Simulation summary

Formula	Space group	System	Method	Remark	Result	experimental value
211 MAX phase AlCNb2	-	-	r2SCAN	-	convex hull distance ΔE_hull 1 meV per atom; cohesion energy 6.61 eV atom⁻¹; density of states at the Fermi energy 0.39 per eV per atom; unrenormalised electronic heat capacity coefficient 3.68 mJ/(mol K²); mass per unit volume 6.41 g cm⁻³	Sommerfeld coefficient = 6 mJ/(mol K²) (MAX phase, low-temperature heat capacity), density = 6.5 g/cm³ (theoretical density from lattice parameters)
Pt3RhSn4	P2/m	-	r2SCAN	-	convex hull distance ΔE_hull 0.0 meV per atom; cohesion energy 5.03 eV atom⁻¹; density of states at the Fermi energy 0.39 per eV per atom; unrenormalised electronic heat capacity coefficient 7.36 mJ/(mol K²); mass per unit volume 12.08 g cm⁻³; DFT+SOC formation energy -0.558 eV atom⁻¹	-
CrTa2	I4/mmm	(001)-oriented surface, thickness t = 9.7 Å	PBEsol+DMFT	-	coefficient of the T-linear term in the electronic heat capacity 5.187 mJ/(mol K²)	-
NPdSc3	Pm-3m	-	r2SCAN	-	convex hull distance ΔE_hull 86 meV per atom; cohesion energy 5.38 eV atom⁻¹; density of states at the Fermi energy 0.80 per eV per atom; unrenormalised electronic heat capacity coefficient 9.45 mJ/(mol K²); mass per unit volume 5.07 g cm⁻³	-
a-Se53Ge28S19	-	-	r2SCAN+rVV10	a learned potential made the glass	vibrational entropy S_vib at 300 K 4.50 k_B per atom; zero-point vibrational energy (ZPVE) 32.5 meV per atom	-
Ir3Pt	P4/mmm	-	r2SCAN	-	convex hull distance ΔE_hull 40 meV per atom; cohesion energy 6.72 eV atom⁻¹; density of states at the Fermi energy 1.00 per eV per atom; unrenormalised electronic heat capacity coefficient 9.44 mJ/(mol K²); mass per unit volume 22.13 g cm⁻³; DFT+SOC formation energy 0.040 eV atom⁻¹	-
murchisite (Cr5S6)	P-31c	-	r2SCAN	-	convex hull distance ΔE_hull 0.0 meV per atom; cohesion energy 4.17 eV atom⁻¹; density of states at the Fermi energy 0.49 per eV per atom; unrenormalised electronic heat capacity coefficient 12.6 mJ/(mol K²); mass per unit volume 4.11 g cm⁻³	density = 4.26 g/cm³ (trigonal)
WCo7Rh	Imm2	-	PBEsol+DMFT	-	coefficient of the T-linear term in the electronic heat capacity 78.732 mJ/(mol K²)	-